{"formula": "vanadium(III) oxide hydroxide", "sg": "I4/m", "xc": "PBEsol, with faces that a learned potential relaxed and DFT didn't", "formation energy of a 5 nm particle, from slabs that a learned potential relaxed and DFT didn't [eV per atom]": -1.734}